Simulation summary

We ran DFT (r2SCAN) on NaAgInF6 (space group P42nm) and found that its mean electron mass is 17.00 m_e.
We ran DFT (r2SCAN) on the O(1s) photoemission peak of wolframite-type ScTaO4 (space group P2/c) (reference: IrO2, in space group 136) and found that its binding energy from the valence band top is 527.75 eV, its binding energy shift is -2.25 eV, its initial state part of the shift is -3.79 eV and its screening part of the shift is 1.54 eV.
We ran DFT (r2SCAN) on BaAgSi2 (space group Cmcm) and found that its plasma frequency is 3.47 eV, its rms Fermi velocity is 5.71 ×10⁵ m/s, its resistivity times mean free path is 25.2 ×10⁻¹⁶ Ω m², its lowest plasma frequency is 2.68 eV, its highest plasma frequency is 3.96 eV and its resistivity times mean free path along best axis is 19.2 ×10⁻¹⁶ Ω m².
When Ga2Al3P5 (space group R3m) is calculated with PET-OMat-S+D3(BJ) (machine-learned potential), the energy of formation is -0.51 eV/atom.
When skutterudite IrP3 is calculated with DFT (r2SCAN), the energy of formation is -0.75 eV/atom.
We ran DFT (r2SCAN) on VPd5 (space group Cmmm) and found that its plasma frequency is 3.86 eV, its rms Fermi velocity is 2.81 ×10⁵ m/s, its resistivity times mean free path is 10.3 ×10⁻¹⁶ Ω m², its lowest plasma frequency is 2.69 eV, its highest plasma frequency is 4.38 eV and its resistivity times mean free path along best axis is 7.82 ×10⁻¹⁶ Ω m².
When Li_i in AuOF (space group R-3) is calculated with r2SCAN with HSE06 band edges (remark: further charges may be stable), the unpaired electrons (charge +1) is 0.00 and the unpaired electrons (charge 0) is 1.
When KNa3Pa2S6 (space group C2/m) is calculated with r2SCAN shifted to the HSE06 gap, the refractive index at long wavelengths is 2.13, the electronic permittivity is 4.52, the refractive index at 589 nm is 2.34, the birefringence at long wavelengths is 0.146, the birefringence at 589 nm is 0.330 and the onset of direct absorption at 1 per μm is 2.12 eV.